First-principles data

- VGaO4 (I-4): DFT-PBE formation energy -2.15 eV atom⁻¹
- L21 GaCu2Sc: DFT (r2SCAN) formation energy -0.40 eV atom⁻¹
- Sn8Ba13Si6As22 (I-42m): r2SCAN+rVV10 formation energy -0.86 eV atom⁻¹
- M'-type TaLuO4: DFT (r2SCAN) formation energy -3.52 eV atom⁻¹
- Ca2H13B3 (P1): DFT (r2SCAN) formation energy -0.39 eV atom⁻¹
- IrMgSb2 (R3m): PET-OMat-S (machine-learned potential) formation energy 0.17 eV atom⁻¹
- TiGe2O6 (P312), no spin: r2SCAN+rVV10 formation energy -2.24 eV atom⁻¹
- Ni2CuCsS4 (Cmmm): DFT (r2SCAN) formation energy -0.65 eV atom⁻¹
- MgAsN (Pnma): DFT (r2SCAN) formation energy -0.50 eV atom⁻¹
- Al4Ni3Co (Im-3m): DFT (r2SCAN) (remark: doubtful: it includes the strain energy of another functional's geometry) formation energy -0.67 eV atom⁻¹
- Ir2CeB2C (I4/mmm): DFT (r2SCAN) formation energy -0.69 eV atom⁻¹
- TiTaC2 (P-4m2): DFT-PBE formation energy -0.22 eV atom⁻¹